DFT results

crystal & symmetry & theory & result \\
\hline
In$_{3}$ICl$_{2}$ & I4/mmm, #139 & r2SCAN+rVV10 & unit cell volume 418.0 Å³; number of formula units Z 2 \\
SiP & R-3m & rVV10 & unit cell volume (hexagonal axes, Z = 6) 251.5 Å³; volume per atom 20.96 Å³ \\
HfZr$_{3}$C$_{4}$ & I4/mmm, #139 & HSEsol & unit cell volume 201.4 Å³; number of formula units Z 2 \\
TaNi$_{2}$Si$_{2}$ & I4/mmm, #139 & r2SCAN & unit cell volume 126.5 Å³; number of formula units Z 2; volume per atom 12.65 Å³ \\
Zn$_{6}$TiO$_{8}$ & Fm$\bar{3}$m, #225 & HSE06 & unit cell volume (Z = 4) 627.5 Å³ \\
La$_{7}$B & R$\bar{3}$, #148 & r2SCAN & unit cell volume (hexagonal axes) 832.8 Å³; number of atoms in the cell 24 \\
Cs2ClBr & R-3m & PET-OMat-S+D3(BJ) (machine-learned potential) & unit cell volume (hexagonal axes, 12 atoms) 542.3 Å³; volume per atom 45.19 Å³ \\
ordered In$_{0.25}$Ga$_{0.5}$Al$_{0.25}$P & R3m, #160 & AM05 & unit cell volume (hexagonal axes, 24 atoms) 517.1 Å³ \\
W$_{3}$NbC$_{2}$N$_{2}$ & Pmm2, #25 & PET-OMat-S (machine-learned potential) & unit cell volume 85.51 Å³; number of atoms in the cell 8; volume per atom 10.69 Å³ \\
MnNi$_{8}$ & I4/mmm, #139 & r2SCAN & unit cell volume 194.4 Å³; number of atoms in the cell 18 \\
Ra$_{5}$Te$_{4}$Se & I4/m, #87 & r2SCAN+rVV10 & unit cell volume 908.2 Å³; number of formula units Z 2 \\
Li4Co7O16 & P21 & PET-OMat-S (machine-learned potential) & unit cell volume (54 atoms) 527.3 Å³ \\